When valence-band holes in BiLu$_{3}$O$_{3}$ in No. 12 is calculated with r2SCAN+SOC (remark: The undoped crystal's own electrons and holes change the coefficient by 10 μV/K or more up to 10¹⁸ per cm³ at 300 K, up to 10¹⁹ at 600 K and up to 10²⁰ at 900 K, and the second set's often at heavier doping and lower temperature too. Those values hang on the gap, and on giving electrons and holes the same relaxation time. r2SCAN usually makes a gap too narrow. HSE06 gives these bands a gap of 0.48 eV), the Seebeck coefficient at 900 K (doping 1e+18 per cm³) is 216 μV/K, the Seebeck coefficient at 900 K (doping 1e+19 per cm³) is 217 μV/K, the Seebeck coefficient at 900 K (doping 1e+20 per cm³) is 204 μV/K and the Seebeck coefficient at 900 K (doping 1e+21 per cm³) is 71 μV/K.

We ran HSE06+SOC on electron transport in δ-uranic oxide and found that its Seebeck coefficient at 900 K (doping 1e+18 per cm³) is -854 μV/K, its Seebeck coefficient at 900 K (doping 1e+19 per cm³) is -656 μV/K, its Seebeck coefficient at 900 K (doping 1e+20 per cm³) is -458 μV/K and its Seebeck coefficient at 900 K (doping 1e+21 per cm³) is -261 μV/K.